HSE06 predicts that C8H16Cl2N2OPtS (space group P-1) has a computed min. direct gap of 4.22 eV, a computed E_g (with SOC) of 4.15 eV and a computed lowest direct bandgap including spin-orbit interaction of 4.18 eV.
r2SCAN with HSE06 band edges predicts that a S-on-F substitution in Mg5(BO3)3F (space group Pnma) (growth conditions giving the lowest defect formation energy) (remark: further charges may be stable) has a formation energy (E_F = E_g/2) of 3.13 eV.